DFT results

We ran DFT (r2SCAN) on cubic Be3Mo2Si [P4332] and found that its unit cell volume (24 atoms) is 261.4 Å³ and its volume per atom is 10.89 Å³.

When SrAg3AlGa [P63/mmc] is calculated with DFT (PBEsol), the unit cell volume is 241.7 Å³ and the number of formula units Z is 2.

We ran BLYP on B4N3As [P3m1] and found that its unit cell volume is 64.11 Å³ and its number of formula units Z is 1.

We ran DFT (PBE) on TiTaC2 [Pmm2] and found that its unit cell volume (Z = 1) is 45.21 Å³ and its volume per atom is 11.30 Å³.

We ran SevenNet-l3i5 (machine-learned potential) on trigonal AuHf3Zn2 [P-3m1] and found that its unit cell volume is 113.3 Å³ and its number of atoms in the cell is 6.

We ran PET-OMat-S (machine-learned potential) on orthorhombic B2Os [Pmmn] and found that its unit cell volume is 55.76 Å³ and its number of atoms in the cell is 6.

We ran HISS on cubic CsF3V and found that its unit cell volume is 78.16 Å³, its number of atoms in the cell is 5 and its volume per atom is 15.63 Å³.

When trigonal CuGaTe2 [P3m1] is calculated with PET-OMat-S (machine-learned potential), the unit cell volume (Z = 1) is 113.7 Å³ and the volume per atom is 28.43 Å³.